Computed values

r2SCAN+rVV10 gives Bi2Te3-type indium(III) telluride (R-3m, no. 166) a L* value of 72, a CIELAB a* of -2, a CIELAB b* of -7 and a CIELAB chroma of 7.
r²SCAN predicts that arsenopyrite-type FeAsSe (T = 300 K) has a κL along a of 25 W m⁻¹ K⁻¹, a κ_lat (b axis) of 25 W m⁻¹ K⁻¹ and a LTC along the c-axis of 26 W m⁻¹ K⁻¹.
r2SCAN+rVV10 predicts that monoclinic AmPbI4 (C2/m, no. 12) has a formation energy per atom of -1.17 eV per atom.
r2SCAN+D3(BJ)-ATM predicts that monoclinic CaSr2Ra3Se3Te3 (Cm, no. 8) has a direction-averaged optical dielectric constant of 5.117 and a mean long-wavelength refractive index of 2.262.